BN (P$\bar{6}$m2) was studied in DFT-LDA, where its cell volume V (4 atoms) equals 34.27 Å³ and its volume per atom equals 8.567 Å³.
Within TM, GaLa$_3$Sc$_4$O$_{12}$ (P$\bar{1}$) is found to have a cell volume V of 275.5 Å³ and a number of atoms in the cell of 20.
ordered In$_{0.4}$Ga$_{0.6}$As (Imm2) was studied in PET-OMAD-S (machine-learned potential), where its cell volume V equals 496.5 Å³, its number of atoms in the cell equals 20 and its volume per atom equals 24.82 Å³.
Na$_3$B$_2$Ta$_2$NbO$_{12}$ (Amm2) was studied in r2SCAN meta-GGA, where its cell volume V (40 atoms) equals 505.9 Å³ and its volume per atom equals 12.65 Å³.
Sn$_2$In$_3$AuAg$_2$ (Pm) was studied in SevenNet-l3i5 (machine-learned potential), where its cell volume V (Z = 1) equals 197.2 Å³.
NaCl-type NaBr was studied in DFT-LDA, where its cell volume V (Z = 4) equals 194.1 Å³ and its volume per atom equals 24.27 Å³.
Within r2SCAN meta-GGA, Ni3Au2In2 (R-3m) is found to have a cell volume V (hexagonal axes) of 330.1 Å³ and a number of atoms in the cell of 21.
Within PET-MAD-S 1.6 (machine-learned potential), Cs$_2$FI (R$\bar{3}$m) is found to have a cell volume V (hexagonal axes) of 472.3 Å³, a number of atoms in the cell of 12 and a volume per atom of 39.36 Å³.
Within r2SCAN meta-GGA, ZrHf$_3$O (Pm$\bar{3}$m) is found to have a cell volume V (Z = 1) of 90.92 Å³.
Within DFT (PBEsol), magnesite (MgCO$_3$) (R$\bar{3}$c) is found to have a cell volume V (hexagonal axes) of 281.0 Å³ and a number of formula units Z of 6.
Within rVV10, ceria (CeO$_2$) is found to have a cell volume V of 166.8 Å³, a number of formula units Z of 4 and a volume per atom of 13.90 Å³.
Nb2SnC (Cmcm) was studied in PET-OMat-S (machine-learned potential), where its cell volume V equals 257.3 Å³ and its number of formula units Z equals 4.